yttrium copper indium germanide (Y3CuIn3Ge2) [P-62m]; DFT (r2SCAN); reflectance trough wavelength: 600 nm; reflectivity at the bottom of the spectral dip: 49 %
Ca8N4S [F-43m]; DFT (r2SCAN); elastic constant C11: 63.9 GPa; elastic constant C12: 50.1 GPa; elastic constant C44: 27.9 GPa
SiS [C2/m]; MN15; calculated minimum direct energy gap: 2.401 eV
PbGe(BO3)2 [R-3]; DFT (r2SCAN); basal-plane hole effective mass: 2.0 mₑ; c-axis hole mass m_h,c: 1.8 mₑ
Os-Ga compound OsGa2 [Fddd]; DFT (r2SCAN); shear modulus: 108 GPa; Young modulus: 275 GPa; negative ratio of transverse to axial strain: 0.27; ρ: 12.9 g/cm3; inverse volume compressibility: 197 GPa; universal anisotropy index A^U: 0.29
cesium magnesium vanadium chloride (CsMgVCl6) [C2]; r2SCAN+U+rVV10; hole effective mass along b: 8.0 mₑ; effective mass of holes at an angle of 16° to [10−1]: 24 mₑ
cesium potassium silver fluoride (CsKAgF6) [C2]; r2SCAN shifted to the HSE06 gap; calculated energy difference ΔE (absorption onset minus band gap): 0.01 eV; photon energy hν at the 10 per micron onset of direct absorption: 3.97 eV; absorption coefficient at 589 nm from direct transitions: 0.00 per μm; ideal PCE at 0.5 μm absorber thickness (direct transitions only): 4.5 %
Tl5Te2Br [I4/mcm]; r2SCAN+rVV10; V_zz(Te): 4.88 ×10²¹ V/m²; asymmetry parameter η of the Te EFG tensor: 0.11; V_zz(Br): 2.83 ×10²¹ V/m²; asymmetry parameter η of the Br EFG tensor: 0.00; magnitude of the Br quadrupole coupling constant: 21.1 MHz; highest NQR transition frequency for Br: 10.5 MHz